Calculated properties

| formula | space group | case | functional | lowest optical phonon frequency at Γ (imaginary shown as negative) [cm⁻¹] |
|---|---|---|---|---|
| CoBiS | Pmn21 | +2.25% biaxial strain in the (010) plane, other dimensions held | SevenNet-l3i5 (machine-learned potential) | 58.47 |